formula; symmetry; theory; result
As6Hf4Ru7; No. 11; r²SCAN; conventional cell volume (Z = 2) 561.7 Å³
Co2PdPt; No. 47; LDA; conventional cell volume (4 atoms) 49.81 Å³
Mn3BiO8; R-3m; GGA-PBE; "conventional cell volume (hexagonal axes, Z = 3) 470.3 Å³; volume per atom 13.07 Å³"
CrN6NbZr4; No. 164; PET-OMat-S (machine-learned potential); conventional cell volume (12 atoms) 136.0 Å³
CrO6Te; No. 127; r²SCAN; conventional cell volume (16 atoms) 193.6 Å³
GeO6SiZr; No. 3; PET-OMat-S (machine-learned potential); conventional cell volume (9 atoms) 167.3 Å³
Cu4LaNi2; No. 139; r²SCAN; "conventional cell volume 197.0 Å³; number of formula units Z 2"
CdTe4; No. 152; r2SCAN+rVV10; "conventional cell volume 483.8 Å³; number of formula units Z 3; volume per atom 32.25 Å³"
AlIr3Tm2; No. 194; r²SCAN; "conventional cell volume 207.1 Å³; number of formula units Z 2; volume per atom 17.26 Å³"
CdTe4Zn3; No. 156; r2SCAN+D3(BJ); "conventional cell volume 236.9 Å³; number of formula units Z 1"
Ta5Nb; R-3m; r2SCAN+SOC; "conventional cell volume (hexagonal axes, Z = 3) 333.5 Å³; volume per atom 18.53 Å³"
N9OSi5Y3; No. 57; GGA-PBEsol; "conventional cell volume 852.1 Å³; number of formula units Z 4"
BeSeTeZn; No. 156; GGA-PBEsol; conventional cell volume (Z = 1) 89.47 Å³
Ge3S4Sn; No. 65; SevenNet-0 (machine-learned potential); "conventional cell volume 342.0 Å³; number of formula units Z 2"
Mg2Ni2Sn; No. 127; r²SCAN; conventional cell volume (Z = 2) 165.4 Å³
Lu6NiGa2; Immm; r²SCAN; "conventional cell volume 843.1 Å³; number of atoms in the cell 36"
rock salt strontium selenide; -; PET-OMat-S (machine-learned potential); "conventional cell volume (8 atoms) 250.6 Å³; volume per atom 31.32 Å³"
O6PbSrTi2; No. 123; GGA-PBE; "conventional cell volume 123.2 Å³; number of formula units Z 1; volume per atom 12.32 Å³"
TaCu5; P4/mmm; r²SCAN; conventional cell volume (Z = 1) 75.85 Å³
gallium vanadate (GaVO4); No. 65; GGA-PBEsol; "conventional cell volume 117.9 Å³; number of formula units Z 2"
F4O4P2Sr; No. 15; r²SCAN; conventional cell volume (44 atoms) 530.6 Å³
PbSn3Te4; No. 65; LDA; "conventional cell volume (Z = 2) 489.7 Å³; volume per atom 30.61 Å³"
Ga2Ni3W; No. 123; MACE-MPA-0 (machine-learned potential); "conventional cell volume 75.71 Å³; number of atoms in the cell 6"
Lu4Pt3; No. 123; r²SCAN; "conventional cell volume 155.0 Å³; number of formula units Z 1"